With r2SCAN with HSE06 band edges, we obtain for an Ag dopant on a Na site (AgNa) in cubic Na2PtH6 (Fm-3m) (in equilibrium with the host's decomposition products) a defect formation energy at the valence band maximum (q = +3) of -0.02 eV, a defect formation energy at the valence band maximum (q = +2) of -0.39 eV, a defect formation energy at the valence band maximum (q = +1) of 0.57 eV, a defect formation energy at the valence band maximum (q = 0) of 1.81 eV, a defect formation energy at the valence band maximum (q = -1) of 6.73 eV and a defect formation energy at the valence band maximum (q = -2) of 11.32 eV.